Q: What does DFT-r2SCAN give for ZnAs (Imm2)?
A: The absorption of a small sphere in water (400 to 700 nm) is 16 μm²/μm³ and the absorption of a small sphere in water (700 to 1350 nm) is 4.5 μm²/μm³.

Task: estimate the SevenNet-0 (machine-learned potential) result for BaVF6 (R-3m).
Answer: bulk modulus 50 GPa

Task: estimate the r2SCAN+rVV10 result for SrSn4Te5 (Immm) (remark: has imaginary modes).
Answer: most imaginary phonon frequency -32 cm-1, highest phonon frequency 169 cm-1 and highest longitudinal phonon frequency at gamma 169 cm-1

Q: What does r2SCAN with HSE06 band edges give for fluorine substituting for oxygen in beta-Lu2Si2O7 (2c site (0, 0, 0.5), most favorable growth conditions for this defect)?
A: The formation energy with Fermi level at valence band top (charge +1) is -2.93 eV and the formation energy with Fermi level at valence band top (charge -1) is 6.95 eV.

Task: estimate the DFT-r2SCAN result for PtAu4 (I4/m).
Answer: elastic constant (C16) -12.1 GPa

Task: estimate the DFT-r2SCAN result for Ti2In2N (R-3m).
Answer: percent change of axes for 1 percent of volume (a) 0.45 and percent change of axes for 1 percent of volume (c) 0.10

Q: What does r2SCAN+D4 give for C18H10Cl2O2S2 (P-1) (0.5 GPa) (remark: doubtful)?
A: The mean electron effective mass is 5.31 m_e.

Q: What does DFT-r2SCAN give for InPO4 (Pnma) (at 600 K)?
A: The lattice thermal conductivity within one 100 nm grain (a) is 1.9 W/(m K), the lattice thermal conductivity within one 100 nm grain (b) is 2.0 W/(m K) and the lattice thermal conductivity within one 100 nm grain (c) is 1.6 W/(m K).